Compound & Symmetry & Functional & avg. Bader vol. (Lu) [Å³] & avg. Bader vol. (Ni) [Å³] & avg. Bader vol. (Si) [Å³] & avg. Bader vol. (H) [Å³] \\
\hline
orthorhombic HLuNi$_2$Si & Cmcm & DFT (r2SCAN) & 13.8 & 13.4 & 13.8 & 5.3 \\